Simulation summary

Lu5CuSe6S2 in R3m
functional: PET-MAD-S 1.6 (machine-learned potential)
unit cell volume (hexagonal axes): 1077 Å³
number of formula units Z: 3

LaNi2Sn in R-3m
functional: r2SCAN+SOC
volume of the unit cell (hexagonal axes): 242.2 Å³
number of atoms in the cell: 12

BaCaTi2O6 in R3
functional: DFT-r2SCAN
unit cell volume (hexagonal axes): 368.4 Å³
number of formula units Z: 3

Mn2Fe2Ge in P4/nmm
functional: DFT-r2SCAN
unit cell volume (10 atoms): 132.1 Å³
volume per atom: 13.21 Å³

Ge3S2Se in P2/m
functional: DFT-PBEsol
unit-cell volume: 237.5 Å³
number of formula units Z: 2
volume per atom: 19.79 Å³

chalcopyrite MgSiAs2 in I-42d
functional: DFT-PBEsol
unit cell volume: 372.8 Å³
number of atoms in the cell: 16

Pb2P3O10 in Cm
functional: DFT-r2SCAN
unit cell volume (30 atoms): 398.1 Å³

YSc2Hf3N6 in C2/m
functional: PET-MAD-S 1.6 (machine-learned potential)
unit cell volume (24 atoms): 288.3 Å³

RbFeSiO4 in P63
functional: r2SCAN+U
unit cell volume (Z = 2): 225.3 Å³

Li4Fe3MoO8 in R-3m
functional: r2SCAN+U
conventional cell volume (hexagonal axes, 48 atoms): 450.7 Å³

Ra2AcSbO6 in R-3
functional: DFT-r2SCAN
unit cell volume (hexagonal axes, Z = 3): 519.9 Å³

Y2PbTe in P4/mmm
functional: r2SCAN+rVV10
unit cell volume (4 atoms): 119.4 Å³

Cd2ZrO4 in P4322
functional: DFT-HSE06
conventional cell volume (Z = 4): 398.4 Å³
volume per atom: 14.23 Å³

RuCuZn2 in P4/mmm
functional: vdW-DF3-opt1
cell volume V: 51.12 Å³
number of atoms in the cell: 4

Ti2MoGa2 in P4/mbm
functional: DFT-PBEsol
cell volume: 153.4 Å³
number of atoms in the cell: 10

Hf2MnPt in P4/mmm
functional: DFT-r2SCAN
cell volume V (Z = 1): 71.16 Å³

Al2AsSb in P3m1
functional: DFT-PBE
unit cell volume (4 atoms): 106.9 Å³

SiTeS in Pbam
functional: DFT-HSE06
unit cell volume (Z = 4): 460.6 Å³

ZnWO4 in P2/c
functional: r2SCAN+D4
volume of the conventional unit cell (12 atoms): 130.4 Å³
volume per atom: 10.87 Å³

CdHg2Zn2S5 in R3m
functional: DFT-HSE06
unit cell volume (hexagonal axes, 30 atoms): 701.2 Å³
volume per atom: 23.37 Å³

KLi4CuO2Se in P4/mmm
functional: DFT-PBEsol
cell volume (Z = 1): 147.2 Å³

Y3C in Immm
functional: r2SCAN+rVV10
volume of the conventional unit cell (8 atoms): 206.2 Å³

Pb4Sn4Se2Te3S3 in C2/m
functional: DFT-r2SCAN
conventional cell volume: 936.6 Å³
number of formula units Z: 2

Sc2In2C in P-3m1
functional: r2SCAN+rVV10
volume of the unit cell (5 atoms): 96.40 Å³